We ran r2SCAN+rVV10 on P63mc ZnO(11-20) grown on Pca21 Bi2MoO6(100) and found that its ideal work of separation (W_sep) is 1.49 J/m2, its smallest cross-interface atomic separation is 1.95 Å and its interface dipole Δ is -0.443 eV.